| compound | symmetry | case | method | result |
|---|---|---|---|---|
| MgSr4BaSiTe4 | P4/nmm | - | r2SCAN | ΔH_f -1.59 eV per atom |
| Al2In3N4As | R3m | -3% equibiaxial strain in (10-10) | PET-OMat-S (machine-learned potential) | minimum optical phonon frequency ω_min at the Γ point (imaginary modes negative) 37.98 cm-1 |
| FeMn | R-3m | - | TM | net magnetization 0.74 μ_B/atom |
| Zn4S3Se | Cm | - | PBEsol | volume 20.0 A^3/atom |
| Ho3Au3Sb4 | I-43d | - | r2SCAN | VB1–VB2 splitting 0.00 eV |
| V2CuS4 | F-43m | - | r2SCAN | bulk modulus 102 GPa |
| hexagonal GaInO3 | - | Mg_Ga | HSE06 | zero-phonon energy for electron capture at a centre of charge 0 2.40 eV; Franck–Condon shift for electron capture at charge 0 1.13 eV; mean phonon energy of the q → q − 1 electron-capture transition with q = 0 57 meV; Huang–Rhys factor (lower bound) for electron capture in the 0 charge state 19.6; classical ΔE_b for nonradiative electron capture at charge 0 0.36 eV; peak photon energy emitted if electron capture by the 0 charge state is radiative 1.27 eV |
| InYPb2S5 | Cmc2_1 | - | r2SCAN+rVV10 | energy above the convex hull 20 meV atom⁻¹; atomisation energy per atom 4.35 eV per atom; crystal density 5.88 g cm⁻³; heat of formation with spin-orbit effects included -1.121 eV per atom |
| CuY2B4O10 | P2_1/c | - | r2SCAN and HSE06 | static k value 10.0 |
| Ta(110)/polar orthorhombic hafnia-type HfO2(110) stack | - | - | r2SCAN+rVV10 | interface distance d_int 1.65 angstrom |
| LiMgAs | F-43m | - | HSE06 + spin-orbit coupling | undoped conductivity σ divided by scattering time τ at 900 K 0.00010 ×10¹⁸ per Ω m s |
| GaRhZr | P-62m | - | r2SCAN+SOC | volume 16.9 A^3/atom |